crystal & symmetry & method & result \\
\hline
orthorhombic BaSnBi$_2$ & Cmcm & PET-MAD-S 1.6 (machine-learned potential) & unit cell volume (Z = 4) 567.2 Å³ \\
monoclinic Pd$_8$GaSi$_2$ & C2/m & r²SCAN & unit cell volume (22 atoms) 321.4 Å³; volume per atom 14.61 Å³ \\